Calculated properties

- orthorhombic ScIn3Ti2Zn2N2 in No. 69: DFT-r2SCAN (remark: doubtful: the cell and its end members may not have kept one structure) ΔH_mix relative to Sc2TiZnN (P4/mmm) and In2TiZnN (P4/mmm) -23.82 meV per atom